| Compound | Space group | System | Theory | Remark | Result | experimental value |
|---|---|---|---|---|---|---|
| Be2 Cu1 Ga1 Se4 | I4̄2m | hole-type charge carriers | r2SCAN+SOC | - | thermoelectric power (TEP) at 900 K with doping of 1e+18 per cubic centimetre 738 μV/K; thermoelectric power (TEP) at 900 K with doping of 1e+19 per cubic centimetre 540 μV/K; thermoelectric power (TEP) at 900 K with doping of 1e+20 per cubic centimetre 346 μV/K; thermoelectric power (TEP) at 900 K with doping of 1e+21 per cubic centimetre 174 μV/K | - |
| alpha-quartz SiO2 | P3221 | S on O's site next to interstitial Li | r²SCAN | S_O–Li_i(+1) is lower with its parts further apart; the host may rearrange around S_O–Li_i(-1) | ε(+/−) − E_v 5.28 eV | - |
| Co2 Sc1 Zr1 | P4/mmm | - | r²SCAN | - | minimum scandium–cobalt bond distance d_min 2.75 Å; minimum zirconium–cobalt bond distance d_min 2.75 Å | - |
| a-GeAsTeSe (atomic ratio Ge:As:Te:Se = 11:11:16:62) | - | - | r2SCAN+rVV10 | a learned potential made the glass | ρ 4.562 g/cm³; Young's modulus 15.138 GPa; average CN 2.360; average bond length d_avg 2.451 Å; energy of formation -0.044 eV atom⁻¹ | - |
| Rh1 Ru1 Zr4 | P4/mmm | neutral rhodium-site vacancy (V_Rh), 24-atom cell, from the pure elements | PET-OMat-S (machine-learned potential) | - | energy of formation 2.25 eV | - |
| Ba2 I1 P7 | P2₁/m | - | r2SCAN+rVV10 and r2SCAN | - | band center of the strongest IR absorption 108 1/cm; band strength A of the most intense IR absorption 117 km/mol; sum of infrared (IR) band intensities 930 km/mol; highest infrared-active longitudinal optical mode frequency 472 1/cm | - |
| N2 O1 S3 | Cc | at 8 GPa | PBEsol+D3 | - | lowest zone-centre optic mode frequency (negative when imaginary) 86.66 1/cm | - |
| H5 Ir1 Y1 | Immm | - | r²SCAN | - | zz component of the Y electric-field-gradient tensor in its principal axis system 7.92 ×10²¹ V/m²; asymmetry parameter of the electric field gradient at Y 0.87 | - |
| PbTe | P63/mmc | +2.4% biaxial strain in the (11-20) plane | HSE06 | - | theoretical smallest direct gap 0.656 eV | unstrained PbTe (rocksalt, Fm-3m): smallest direct gap = 0.32 eV (300 K) |
| Mg3 Ni1 Ru2 Sn3 | P6̄2m | - | r²SCAN | - | interband ε_2 at 0.5 eV 46; interband ε_2 at 0.75 eV 61; interband ε_2 at 1 eV 33; interband ε_2 at 1.25 eV 20; interband ε_2 at 1.5 eV 18; interband ε_2 at 2 eV 14 | - |
| Mg8SSe7 | P3m1 | -4.5% biaxial strain in the (0001) plane | r²SCAN | - | mean atomic volume 24.4 Å^3/atom | - |
| Al1 Cu1 | P6/mmm | - | r²SCAN | - | shear modulus G 61.2 GPa; Young's modulus 156 GPa; Poisson's ratio σ 0.27; mass density 5.05 g/cm³; bulk modulus 116 GPa; universal anisotropic index 0.45 | Al1 Cu1 (body-centred orthorhombic): Young's modulus = 138 GPa; Al1 Cu1 (body-centered orthorhombic): density = 5.13 g/cm³ |
| Mo1 O4 Pt2 | R3̄m | spin-orbit: if heavy | the Boltzmann equation for a metal (r2SCAN, scaled by Ziman's formula, with PBEsol's spin-orbit correction) | - | electrical resistivity due to phonon scattering at 77 K in the Ziman approximation, using r2SCAN with any correction for spin-orbit interaction 1.85 μΩ-cm | - |
| Ce1 K1 S2 | R3̄m | - | r2SCAN+rVV10 | - | m_e* (∥ ab) 3.5 m₀; effective electron mass in the c direction 2.2 m₀ | - |
| Li4 O4 Pb1 | Cmcm | - | r²SCAN | - | Li root mean square displacement (1D RMSD) at 0 K 0.078 Å; Pb root mean square displacement (1D RMSD) at 0 K 0.032 Å; O root mean square displacement (1D RMSD) at 0 K 0.058 Å | - |
| cubic GaN(110)/SiO₂(101) [I4̄2d] | - | - | r2SCAN+rVV10 with HSE06 band edges | - | E_v(GaN) - E_v(SiO₂) 1.98 eV; E_c(GaN) - E_c(SiO₂) -2.84 eV | the interface of GaN with SiO2: valence band offset = 2 eV (GaN's edge is the higher, MBE film, in situ XPS/UPS), conduction band offset = 3.6 eV (SiO2's edge is the higher, MBE film, in situ XPS/UPS) |